DFT results

V2MoSiO6 (P1), at 300 K by r2SCAN+U -> frequency at 50% cumulative lattice thermal conductivity for 100 nm grains 114 cm^-1, frequency at 90% cumulative lattice thermal conductivity for 100 nm grains 211 cm^-1
RbK₂Zn₂F₇ (I4/mmm) by r²SCAN -> E above hull 3 meV atom⁻¹, E_coh 3.81 eV atom⁻¹, mass density 4.02 g cm⁻³
Ta5Co (C2/m), (100) surface, 19.2 Å film by GGA-PBEsol -> work function Φ 4.1 eV
Ti3Te2 (I4/mmm) by r2SCAN+D4 -> calculated band gap Eg 0.0 eV
Ga4Rh2O9 (P-3c1) by r²SCAN -> total magnetic moment per atom 0.0 μB per atom
SrAuAl (P213) by r²SCAN -> interband contribution to ε2 at 0.5 eV 47, interband contribution to ε2 at 0.75 eV 39, interband contribution to ε2 at 1 eV 22, interband contribution to ε2 at 1.25 eV 30, interband contribution to ε2 at 1.5 eV 32, interband contribution to ε2 at 2 eV 17
Si2ON2 (Cmc21), B on Si's site by HSE06 (remark: further charges may be stable) -> E(0/+1) - E_VBM 0.17 eV, donor ionization energy (0/+1) 6.42 eV, acceptor ionization energy (−1/0) 1.06 eV, E_CBM - E(−1/0) 5.53 eV
delafossite PtCoO₂ (0001)/trigonal Er₂O₂Se (0001) junction by r2SCAN+rVV10 -> closest atomic contact across the interface 2.06 Å, interface dipole 1.07 eV
Zn₂GeSiP₄ (I4̄), Al_Ge center by r2SCAN with HSE06 band edges -> acceptor ionization energy (−1/0) 0.04 eV, E_CBM - E(−1/0) 1.85 eV
a-In₀.₇₂Ga₀.₂₃Zn₀.₀₅O₁.₄₈ by r²SCAN (remark: a learned potential made the glass) -> static relative permittivity 14.517
ZrSi on Si (111), with interfacial H by r²SCAN -> interfacial energy 0.951 J/m^2
BaCr(BO₃)₂ (P1̄) by r2SCAN+U -> chromium site moment 1.78 μ_B
Sc₂Ta₂N (R3̄m) by r²SCAN -> atomic volume 16 A^3/atom
sodium uranate(V) (R3c) by r2SCAN+U -> in-plane electron effective mass m*ab 3.9 m_0, electron m* (∥ c) 3.1 m_0
PdPtCu₂O₄ (P2/m), -3% axial strain in the [001] direction by BEEF-vdW -> average DOS within approximately ±0.2 eV of the Fermi level 0.739 states/eV per atom, σ_uniaxial (tensile > 0) -6.741 GPa
Ga₅PAs₄ (I4̄) by GFN1-xTB (tight binding) -> GH 30.32 GPa, Hill Young's modulus EH 77.62 GPa, elastic stiffness c11 93.48 GPa, elastic stiffness c12 38.50 GPa, elastic stiffness c13 44.44 GPa, elastic stiffness c33 86.88 GPa